Computed values

L21 Co2FeAl(110) on a rhombohedral Ba3As2O8(01-12) substrate by r2SCAN+rVV10 => shortest distance across 2.07 Å, interface dipole 2.28 eV
tetragonal NbP(001) on a tetragonal W5Si3(100) substrate, fit 3 by r2SCAN+rVV10 => shortest distance across 2.39 Å
γ′-Cu3Al(001) on a tetragonal TeO2(101) substrate by r2SCAN+rVV10 => shortest distance across 1.75 Å, interface dipole 0.26 eV
tetragonal MoO2(101) on a cubic ZnSe(110) substrate by r2SCAN+rVV10 => shortest distance across 1.91 Å, interface dipole -0.79 eV